Computed values

DFT (PBEsol) predicts that monoclinic Bi2 In3 Sr2 (space group C2/m) has a unit-cell volume (Z = 2) of 435.5 Å³.
RPBE gives monoclinic auric chloride (AuCl3) (space group P21/c) (remark: it relaxed far from the starting structure) a unit-cell volume (Z = 4) of 715.4 Å³ and a volume per atom of 44.71 Å³.
MACE-MPA-0 (machine-learned potential) gives BaSrZrSnO6 (space group P42/m) a unit-cell volume of 291.1 Å³, a number of formula units Z of 2 and a volume per atom of 14.55 Å³.
DFT (PBEsol) predicts that monoclinic Ag1 Al1 S1 Se1 (space group Cc) has a unit-cell volume (Z = 4) of 357.0 Å³.